DFT results

MnBi12O20 (C2, No. 5) by r2SCAN + spin-orbit coupling → magnetic anisotropy constant 0.044 MJ/m³, magnetic anisotropy energy 0.14 meV per magnetic atom, spin magnetisation 0.07 T
Pt7ZnBi2P2 (I4/mmm) by DFT (r2SCAN) → reflectance (450 nm) 62 %, reflectance (550 nm) 64 %, reflectance (633 nm) 64 %, reflectance (650 nm) 64 %
Hg3Cd4O7HCl (P2/m, No. 10) by r2SCAN+rVV10 → density 8.16 g/cm³, energy above competing phases 11 meV/atom, cohesive energy 2.94 eV/atom
delafossite LaCuO2 (R-3m) by DFT (r2SCAN) → elastic constant (C11) 162 GPa, elastic constant (C12) 69.6 GPa, elastic constant (C13) 78.3 GPa, elastic constant (C33) 204 GPa, elastic constant (C44) 11.3 GPa, elastic constant (C14) -3.0 GPa
InPt6V (P4/mmm, No. 123) by DFT (r2SCAN) → states at the Fermi level per eV per atom of its element (V 3d) 0.91, states at the Fermi level per eV per atom of its element (Pt 5d) 0.64, states at the Fermi level per eV per atom of its element (In 5s) 0.025, states at the Fermi level per eV per atom of its element (In 5p) 0.099
WTe2 (001) on an Y2Ge2O7 (100) substrate by r2SCAN+rVV10 → shortest distance across 2.95 Å, interface dipole -0.53 eV
Al2Se5 (C2/m), at 4.5 GPa by M05-2X → calculated band gap 4.04 eV
K3TaO8 (I-42m, No. 121) by hybrid DFT (HSE06) → electronic permittivity 2.51, refractive index 1.59, birefringence 0.024, reflectance below the gap 0.051, electronic polarisability 14.4 Å³ per formula unit
Ag2LaGeSi (I4mm, No. 107), +2.4% biaxial strain in the (001) plane by SevenNet-0 (machine-learned potential) → lowest optical phonon at the zone centre (negative if imaginary) 56.14 cm⁻¹
chalcopyrite SnBeAs2 (I-42d, No. 122), holes by r2SCAN + spin-orbit coupling (remark: The undoped crystal's own electrons and holes change the coefficient by 10 μV/K or more up to 10¹⁸ per cm³ at 900 K, and the second set's often at heavier doping and lower temperature too. Those values hang on the gap, and on giving electrons and holes the same relaxation time. r2SCAN usually makes a gap too narrow. HSE06 gives these bands a gap of 1.22 eV) → highest power factor over relaxation time (300 K) 7.7 ×10¹⁰ W/(m K² s), highest power factor over relaxation time (600 K) 28 ×10¹⁰ W/(m K² s), highest power factor over relaxation time (900 K) 56 ×10¹⁰ W/(m K² s)
Ga3PtY (I4mm, No. 107) by DFT (r2SCAN) → formation energy -0.83 eV per atom
Ba4P2O (Pbca, No. 61) by r2SCAN+rVV10 → density 4.72 g/cm³, energy above competing phases -15 meV/atom, cohesive energy 4.41 eV/atom
TcNa2O4 (Fd-3m, No. 227) by DFT (r2SCAN) → nearest neighbours (Tc–O) 1.77 Å, nearest neighbours (Na–O) 2.38 Å
Hf3SiO8 (I-42m, No. 121), electrons by r2SCAN + spin-orbit coupling → highest power factor over relaxation time (300 K) 20 ×10¹⁰ W/(m K² s), highest power factor over relaxation time (600 K) 34 ×10¹⁰ W/(m K² s), highest power factor over relaxation time (900 K) 36 ×10¹⁰ W/(m K² s)
BaSe2 (I4/mcm), temperature: 600, bands: hse06, carriers: electrons, doping: 19 by AMSET without the carriers' screening of phonons (r2SCAN's bands fitted to HSE06's, with spin-orbit coupling) → Seebeck coefficient with 10¹⁹ electrons per cm³ at 600 K by AMSET -427 μV/K, peak power factor with electrons at 600 K by AMSET 10.5 μW/(cm K²), peak power factor with electrons at 600 K by AMSET along the best axis 14.0 μW/(cm K²), ratio of the best axis's peak power factor with electrons at 600 K by AMSET to the worst axis's at that doping 4.0, peak figure of merit with electrons at 600 K for an assumed lattice 0.47
Cu2TiSe3 (C2/m) by DFT (r2SCAN) → elastic constant (C46) 0.2 GPa
Mo5Si3 (110) on a Ba2ZnSb2 (010) substrate by r2SCAN+rVV10 (remark: this method failed a lab check: work of separation) → work of separation 1.42 J/m²
C9H7NaO7 (P-1), holes by HSE06 + spin-orbit coupling → highest power factor over relaxation time (300 K) 7.9 ×10¹⁰ W/(m K² s), highest power factor over relaxation time (600 K) 9.2 ×10¹⁰ W/(m K² s), highest power factor over relaxation time (900 K) 8.7 ×10¹⁰ W/(m K² s)
CoSeBr (C2/m, No. 12), sheet, 2 layers by HISS → calculated band gap 2.46 eV
SnMg2SiAs4 (I-4, No. 82) by r2SCAN+rVV10 and r2SCAN (remark: signs depend on the cell's orientation) → piezoelectric stress coefficient (e14) -0.12 C/m², piezoelectric stress coefficient (e15) 0.04 C/m², piezoelectric stress coefficient (e31) -0.02 C/m², piezoelectric stress coefficient (e36) -0.12 C/m²
RuNi3Si4 (Pm, No. 6) by DFT (r2SCAN) → bulk modulus 196 GPa
AgRu2Y6 (Immm, No. 71) by DFT (r2SCAN) → resistivity times mean free path along worst axis 52.7 ×10⁻¹⁶ Ω m²
FeCaN (P4/mmm, No. 123), temperature: 300 by hybrid DFT (HSE06) → share of the heat-carrying phonons' scattering that is by four-phonon collisions at 300 K by the Boltzmann equation in HSE06 8.1 %, free path beyond which half of the heat is carried at 300 K by the Boltzmann equation in HSE06 46.6 nm
K4Pd2TeSe3 (Cm) by DFT (r2SCAN) (remark: doubtful) → static dielectric constant 10.0
PuFr5O6 (C2/m, No. 12) by r2SCAN+rVV10 → magnetic moment 0.08 μB per atom
SnCaAg2Cl6 (R3, No. 146) by DFT (PBEsol) (remark: doubtful) → hole mass (harmonic mean over directions) 1.389 m_e
ScInF6 (R-3), at 300 K by DFT (r2SCAN) → lattice thermal conductivity 3.2 W/(m K), isotopically pure lattice thermal conductivity 3.2 W/(m K), lattice thermal conductivity in 100 nm grains 2.8 W/(m K), lattice thermal diffusivity 1.4 mm²/s, isochoric heat capacity 2.29 MJ/(m³ K), heat capacity weighted anharmonic linewidth percent of frequency 4.1
C3H5NO2SZn (P212121, No. 19) by r2SCAN+rVV10 → electrons per atom (filled shells, C 2p) 2.4, band centre from the valence band top (filled shells, C 2p) -5.43 eV, electrons per atom (filled shells, O 2p) 4.7, band centre from the valence band top (filled shells, O 2p) -3.33 eV, electrons per atom (filled shells, S 3p) 4.6, band centre from the valence band top (filled shells, S 3p) -1.82 eV
Ta6RhSb (P-4m2), 2 + 2 superlattice by DFT (PBEsol) → volume 17.4 Å³ per atom
breyite (CaSiO3) (P-1) by DFT (r2SCAN) → elastic constant (C45) 5.7 GPa, elastic constant (C46) -4.4 GPa, elastic constant (C56) -10.2 GPa
GaAu3Pd12 (P4/mmm, No. 123) by DFT (r2SCAN) → net spin moment (with spin-orbit coupling) 0.48 μB per formula unit
MnCePb2O6 (C2/m, No. 12) by r2SCAN+U → magnetic moment 0.00 μB per atom